Calculations on Co5CuAg6 [Cmmm] with SevenNet-0 (machine-learned potential) yield a shear modulus (Hill average) of 31.18 GPa, a Young's modulus (Hill average) of 85.52 GPa, a Poisson's ratio (Hill average) of 0.371, a longitudinal speed of sound in a polycrystal of 4.019 km/s, a transverse speed of sound in a polycrystal of 1.817 km/s and an elastic Debye temperature of 248.8 K.